Computed values

[DFT-r2SCAN] cubic Sr2AuAs [Fm-3m]: cell volume (16 atoms) = 441.6 Å³